## alpha-CrF₄
r2SCAN+U+rVV10 results
electron DOS effective mass: 48 m₀
NC (300 K): 8.3e+21 per cm³
CB1–CB2 separation within the CBM spin channel: 0.00 eV
effective mass (holes): 26 m₀
hole density-of-states effective mass: 21 m₀
hole effective density of states (Nv) at room temperature: 2.5e+21 per cm³

## W2MoNi [Fm-3m]
PBEsol results
formation energy from the elements: 0.3 eV atom⁻¹

## C₁₄H₂₀Cl₂N₂Na₂O₇S₂ [C2, monoclinic]
r2SCAN+rVV10 and r2SCAN results
αe: 4.94
electron-polaron binding energy Eb: 220 meV
average energy of the polar longitudinal-optic modes: 41 meV

## K₂CePd₃S₆ [Fmmm, orthorhombic]
r2SCAN+rVV10 shifted to the HSE06 gap results
refractive index na at 589 nm: 3.69
index of refraction along b at a wavelength of 589 nm: 3.08
n (E ∥ c, λ = 589 nm): 3.94